Crystal & Space group & System & Theory & Remark & Result \\
\hline
C1 Na2 O7 P1 V1 & P2₁, monoclinic & - & r2SCAN+U & - & hull distance 18 meV atom⁻¹; calculated density 2.82 g/cm^3 \\
Fe7 Mn2 & P-3m1, trigonal & - & DFT (r2SCAN) & - & shear modulus μ 51 GPa \\
Ag3 Br2 F6 Mn1 & C2/m, monoclinic & - & r2SCAN+U & - & magnetisation μ_0M 0.13 T; DOS spin polarization at E_F 52 % \\
Br5 Ga1 H2 & P1, triclinic & - & r2SCAN+rVV10 shifted to the HSE06 gap & - & long-wavelength index of refraction 1.82; ε_∞ 3.33; refractive index at a wavelength of 589 nm 1.86; long-wavelength Δn 0.153; double refraction for 589 nm light 0.164; Abbe value 30 \\
Hf2Zr2C3O & R-3m & N substituting for O, 1 in 4 & HSEsol & - & D(E) averaged from about 0.4 eV below to about 0.4 eV above E_F 0.232 states/eV per atom \\
K1 Mn1 Se3 Y1 & Cmcm, orthorhombic & - & r2SCAN+rVV10 & - & magnetic moment 0.00 μB/atom \\
SnGe7Te8 & R3m & - & r2SCAN+rVV10 & - & average QTAIM atomic volume of Sn 24.7 Å^3; average QTAIM atomic volume of Ge 21.3 Å^3; average QTAIM atomic volume of Te 34.1 Å^3 \\
MgMoO₄·H₂O & P-1, triclinic & Mg self-interstitial (Mgᵢ), in the growth that favours it most & r2SCAN with HSE06 band edges & further charges may be stable & defect formation energy E^f for a mid-gap Fermi level 1.59 eV \\